Calculated properties

At the r2SCAN+rVV10 level, C4H15N5O5S (P-1) shows a mean Bader atomic volume of carbon of 6.7 Å^3, a mean Bader atomic volume of hydrogen of 3.8 Å^3, a mean Bader atomic volume of oxygen of 17.4 Å^3, a mean Bader atomic volume of nitrogen of 14.6 Å^3 and a mean Bader atomic volume of sulfur of 3.5 Å^3.
At the DFT (r2SCAN) level, Zr6CoAs2 (P-62m) shows a mean Bader atomic volume of zirconium of 17.2 Å^3, a mean Bader atomic volume of cobalt of 20.9 Å^3 and a mean Bader atomic volume of arsenic of 25.0 Å^3.
According to DFT (r2SCAN), Ba$_{4}$FKO$_{14}$Ti$_{5}$ (P4/mmm) has a mean Bader atomic volume of potassium of 16.2 Å^3, a mean Bader atomic volume of barium of 20.0 Å^3, a mean Bader atomic volume of titanium of 7.0 Å^3, a mean Bader atomic volume of oxygen of 12.3 Å^3 and a mean Bader atomic volume of fluorine of 12.6 Å^3.
According to DFT (r2SCAN), B$_{2}$Na$_{2}$O$_{6}$Sn (R$\bar{3}$) has a mean Bader atomic volume of sodium of 8.1 Å^3, a mean Bader atomic volume of tin of 9.7 Å^3, a mean Bader atomic volume of boron of 1.6 Å^3 and a mean Bader atomic volume of oxygen of 14.9 Å^3.
According to DFT (r2SCAN), Ni$_{3}$Si$_{2}$Zn (P1) has a mean Bader atomic volume of nickel of 11.4 Å^3, a mean Bader atomic volume of zinc of 10.5 Å^3 and a mean Bader atomic volume of silicon of 11.5 Å^3.
According to r2SCAN+rVV10, CuNaSe$_{3}$Te (P2$_{1}$/m) has a mean Bader atomic volume of sodium of 9.9 Å^3, a mean Bader atomic volume of copper of 13.8 Å^3, a mean Bader atomic volume of tellurium of 21.9 Å^3 and a mean Bader atomic volume of selenium of 32.4 Å^3.
According to DFT (r2SCAN), ordered NiGe$_{0.25}$Si$_{0.75}$ (Pm) has a mean Bader atomic volume of nickel of 12.0 Å^3, a mean Bader atomic volume of germanium of 13.8 Å^3 and a mean Bader atomic volume of silicon of 12.1 Å^3.
According to DFT (r2SCAN), TaCrP (P4/nmm) has a mean Bader atomic volume of tantalum of 14.0 Å^3, a mean Bader atomic volume of chromium of 9.8 Å^3 and a mean Bader atomic volume of phosphorus of 16.6 Å^3.